Q: What does DFT-r2SCAN give for BaRhSn (P21/c)?
A: The TDDFT absorption depth at 30.4 nm is 24.5 nm, the TDDFT absorption depth at 58.4 nm is 9.1 nm, the reflectivity at 30.4 nm (TDDFT) is 0.44 % and the reflectivity at 58.4 nm (TDDFT) is 6.5 %.